Simulation summary

| Crystal | Symmetry | Method | Result |
|---|---|---|---|
| Lu3O3ClF2 | P-3m1 | DFT-PBE | unit cell volume 277.7 Å³; number of formula units Z 2 |
| Pt3ZrSi2 | P6/mmm, no. 191 | AM05 | unit cell volume (6 atoms) 95.12 Å³ |
| HgAgMn2 | Fm-3m, no. 225 | DFT-r2SCAN | unit cell volume (Z = 4) 277.3 Å³; volume per atom 17.33 Å³ |
| Al3PtSr | I4mm, no. 107 | TPSS | unit cell volume (10 atoms) 207.2 Å³; volume per atom 20.72 Å³ |
| In2CuPSe2 | I-4m2, no. 119 | DFT-r2SCAN | unit cell volume 299.8 Å³; number of atoms in the cell 12 |
| IrV2Ta | P4_2/mmc, no. 131 | DFT-r2SCAN | unit cell volume 118.2 Å³; number of formula units Z 2 |
| SiSSe | Cc | MS1 | unit cell volume (12 atoms) 302.7 Å³ |
| Ca4H5(NH)(NH2) | Cm | DFT-r2SCAN | unit cell volume 331.0 Å³; number of formula units Z 2 |
| ordered W0.5Mo0.5O3 | Pc, no. 7 | SevenNet-0 (machine-learned potential) | unit cell volume (16 atoms) 229.3 Å³ |
| Al3PdRh2Zr3 | P-62m, no. 189 | DFT-r2SCAN | unit cell volume 155.8 Å³; number of formula units Z 1 |
| MoRb2OCl5 | I4mm, no. 107 | r²SCAN+U+rVV10 | unit cell volume (18 atoms) 470.9 Å³ |
| Sr7LaBi6Br2 | Fm-3m | r²SCAN+rVV10 | unit cell volume (Z = 4) 2387 Å³ |
| lambda-Fe2W | - | DFT-r2SCAN | unit cell volume 154.8 Å³; number of atoms in the cell 12 |
| Pd4Pt3Hf | Immm, no. 71 | DFT-r2SCAN | unit cell volume 248.7 Å³; number of atoms in the cell 16 |
| ZnHgSeS | R3m, no. 160 | SevenNet-l3i5 (machine-learned potential) | unit cell volume (hexagonal axes) 302.8 Å³; number of formula units Z 3 |
| AgWK2Br6 | Fm-3m, no. 225 | DFT-PBEsol | unit cell volume (40 atoms) 1181 Å³ |